Computed values

tetragonal KNaCu2Mo2N4 (space group No. 111) by PET-OMAD-S (machine-learned potential) → unit cell volume (10 atoms) 154.7 Å³
SrZrO3 (space group R-3c) by PBEsol → unit cell volume (hexagonal axes, Z = 6) 413.5 Å³
orthorhombic Li4Mn4CN2S (space group No. 30) by r2SCAN → volume of the conventional unit cell 288.2 Å³, number of formula units Z 2
triclinic LiNiFeO4 (space group No. 2) by r2SCAN → unit cell volume 135.2 Å³, number of formula units Z 2
orthorhombic SrCaSe2S2 (space group No. 30) by PBEsol → unit cell volume (12 atoms) 280.6 Å³, volume per atom 23.38 Å³
orthorhombic potassium calcium iodide (KCaI3) (space group No. 63) by r2SCAN → conventional cell volume (20 atoms) 813.8 Å³
hexagonal NbMo2CN2 (space group No. 187) by r2SCAN → unit cell volume (Z = 1) 62.39 Å³, volume per atom 10.40 Å³
cubic PbNbO3 (space group No. 221) by rSCAN → conventional cell volume 66.65 Å³, number of formula units Z 1, volume per atom 13.33 Å³
Al4BAs3Bi2 (space group R3m) by PBEsol → volume of the unit cell (hexagonal axes, Z = 3) 730.3 Å³
tetragonal SrNi2GaSi (space group No. 107) by PBE → cell volume 178.5 Å³, number of formula units Z 2
WSTe (space group P-6m2) by PET-MAD-S 1.6+D3(BJ) (machine-learned potential) → volume of the unit cell (6 atoms) 127.4 Å³
orthorhombic CsAgBr2 (space group No. 63) by r2SCAN → conventional cell volume (16 atoms) 550.4 Å³, volume per atom 34.40 Å³
triclinic SrAu2SiSSe3 (space group No. 1) by r2SCAN → volume of the conventional unit cell (8 atoms) 211.1 Å³, volume per atom 26.39 Å³
tetragonal LiBaGaBi2 (space group No. 119) by PBEsol → unit cell volume 290.5 Å³, number of formula units Z 2
tetragonal Li2Mg3SnP4 (space group No. 121) by HSEsol → cell volume V 412.8 Å³, number of atoms in the cell 20, volume per atom 20.64 Å³
monoclinic W3TaSi5 (space group No. 8) by PBEsol → unit cell volume 258.5 Å³, number of formula units Z 2